rhombohedral InBO$_{3}$ (10$\bar{1}$1) covered by rhombohedral RhF$_{3}$ (01$\bar{1}$2) by r2SCAN+rVV10 with HSE06 band edges → E$_{v}$(RhF$_{3}$) - E$_{v}$(InBO$_{3}$) 0.108 eV, E$_{c}$(RhF$_{3}$) - E$_{c}$(InBO$_{3}$) -1.45 eV